W6TaTi in No. 38
functional: SevenNet-0 (machine-learned potential)
energy of formation: -0.2 eV per atom

TaNi in Pmma
functional: RPA@r²SCAN
energy of formation: -0.1 eV per atom

Ru3GaAl2 in Cmmm
functional: DFT-r2SCAN
energy of formation: -0.6 eV per atom

SnZnCu2TeSe3 in No. 1
functional: r²SCAN+rVV10
energy of formation: -0.4 eV per atom

SnCoNi2 in No. 216
functional: RPA@PBEsol
remark: doubtful: it includes the strain energy of another functional's geometry
energy of formation: 0.0 eV per atom

AlGa4N2P3 in No. 160
functional: DFT-r2SCAN
energy of formation: -0.4 eV per atom

Mo3Ti2Zr2N7 in No. 160
functional: PET-OMat-S (machine-learned potential)
energy of formation: -1.1 eV per atom

IrCo3Ge4 in No. 12
functional: DFT-PBEsol
energy of formation: -0.3 eV per atom